Calculated properties

- Ru6ZnAl5 (space group Immm): r²SCAN Zn-site Vzz 0.34 ×10²¹ V/m², η of the EFG at Zn 0.18, magnitude of the Zn quadrupole coupling constant 0.992 MHz, max. NQR freq. (Zn) 0.296 MHz
- Ag₂HgGeSeS₃ (space group Cm, monoclinic): r²SCAN Se-site Vzz -28.3 ×10²¹ V/m², η of the EFG at Se 0.95